Calculated properties

HSE06+SOC gives holes in AgCuAl2Se4 (space group I-42m) a (PF/τ)_max (300 K) of 11 ×10¹⁰ W/(m K² s), a (PF/τ)_max (600 K) of 36 ×10¹⁰ W/(m K² s) and a (PF/τ)_max (900 K) of 57 ×10¹⁰ W/(m K² s).